* alpha-Cs3Sb2Cl9 (P-3m1): MACE-MPA-0+D3(BJ) (machine-learned potential) conventional cell volume (14 atoms) 469.2 Å³, volume per atom 33.52 Å³
* Cs2O (R-3m): HSE06 conventional cell volume (hexagonal axes, 9 atoms) 335.1 Å³
* LaAgSb2 (P4/nmm): HSE06 conventional cell volume (Z = 2) 212.5 Å³, volume per atom 26.56 Å³
* Ge2BiGaTe5 (Cm): HSE06 conventional cell volume 593.3 Å³, number of formula units Z 2
* CoAgRu6 (P2/m): PBEsol conventional cell volume (Z = 1) 107.6 Å³
* SiGe (P63mc): PBE conventional cell volume 175.4 Å³, number of atoms in the cell 8
* Ag2GeS3 (Cc): r2SCAN conventional cell volume 533.5 Å³, number of formula units Z 4
* MgB2O4 (C222): r2SCAN conventional cell volume (Z = 2) 107.8 Å³